First-principles data

Formula, Symmetry, Case, Functional, Remark, Result
In2GaAs3, "C2/m, #12", (001) plane strained biaxially by +2%, HSE06, -, N(E) within ~0.4 eV of E_F 0.265 states/eV per atom
Ca2RhIr3Si4, "P-4m2, #115", -, r²SCAN, -, plasma frequency 4.11 eV; RMS Fermi velocity 5.02 ×10⁵ m/s; interconnect figure of merit ρλ 16.0 ×10⁻¹⁶ Ω m²; smallest intraband plasma frequency 2.09 eV; maximum Drude plasma frequency 4.81 eV; electrical resistivity times electron mean free path (ρ·λ) for transport along the best axis 11.8 ×10⁻¹⁶ Ω m²
LaMgZr2, "P4mm, #99", -, r²SCAN, -, ratio of absorption cross-section to particle volume for a small sphere suspended in water at wavelengths of 400 to 700 nm 16 μm²/μm³; ratio of absorption cross-section to particle volume for a small sphere suspended in water at wavelengths of 700 to 1350 nm 3.8 μm²/μm³
HfIrFeB2, "I-4m2, #119", -, MACE-MPA-0 (machine-learned potential), -, bulk elastic modulus 227 GPa
Mg2RuAl, "P4mm, #99", -, r²SCAN, -, "ħω_p (intraband, unscreened) 4.71 eV; unscreened plasma energy (minimum over polarisation directions) 4.55 eV; energy of the lowest-lying plasmon 16.35 eV; plasmonic FOM (−Re ε/Im ε) at 633 nm 0.04; total solar absorptance of an opaque surface 46 %; light transmittance τ_v of a 10 nm layer 25 %"
Zn4Se3S, P-43m, "N on Se's site, in the growth that favours it most", r²SCAN with HSE06 band edges, -, defect formation energy of the +1 charge state for E_F at the valence band edge 3.29 eV; defect formation energy of the 0 charge state for E_F at the valence band edge 2.81 eV; defect formation energy of the -1 charge state for E_F at the valence band edge 2.93 eV
calcio-olivine (calcium orthosilicate), -, -, r²SCAN, -, "lattice thermal conductivity along the a axis at room temperature from the Boltzmann transport equation with r2SCAN 5.28 W/(m K); κ_ph(300 K) parallel to b from the Peierls–Boltzmann equation at the r²SCAN level 8.13 W/(m K); κ_ph ∥ c (300 K, BTE, r2SCAN) 8.92 W/(m K); thermal-conductivity-weighted median phonon mean free path at room temperature from r2SCAN BTE calculations 30.3 nm; mean κ_lat at room temperature with no phonon–isotope scattering (r2SCAN phonon BTE) 7.56 W/(m K); relative weight of four-phonon processes in the scattering of heat-conducting phonons at room temperature (r2SCAN Boltzmann transport) 4.2 %"
RbAgSe4, "P212121, #19", "point defect Cl_Se, 4a (0.19, 0.86, 0.1)", r²SCAN+rVV10 with HSE06 band edges, -, (+/0) donor level above the valence band 0.62 eV; donor ionization energy (+/0) 1.33 eV; acceptor ionization energy (0/−) 0.94 eV; (0/−) acceptor level below the conduction band 1.01 eV
La2MgGeO6, "R-3, #148", point defect Al_Mg, r²SCAN with HSE06 band edges, further charges may be stable, (+/−) transition level above the valence band 5.29 eV; (+/−) transition level below the conduction band 0.70 eV
C21H21ClSn, R3, -, r²SCAN, -, r²SCAN bandgap excluding SOC 3.78 eV
LiCuZrS3, "P21/m, #11", -, HSE06, -, computed band-gap energy 1.1 eV
BaSrHf2O6, Imm2, -, MS2, doubtful: it includes the strain energy of another functional's geometry, enthalpy of formation -3.6 eV atom⁻¹